Calculated properties

crystal  symmetry  theory  result
Sc6S5  C2/m, no. 12  r2SCAN+D3(BJ)  volume of the unit cell (Z = 2) 403.0 Å³; volume per atom 18.32 Å³
alpha-gadolinium metaborate  -  r2SCAN  volume of the unit cell 392.0 Å³; number of atoms in the cell 40
Cs2AgInCl6 double perovskite  Fm-3m  PET-OMat-S (machine-learned potential)  volume of the unit cell (Z = 4) 1212 Å³; volume per atom 30.30 Å³
SrSiP  R3, no. 146  PET-OMAD-S (machine-learned potential)  volume of the unit cell (hexagonal axes) 815.3 Å³; number of formula units Z 12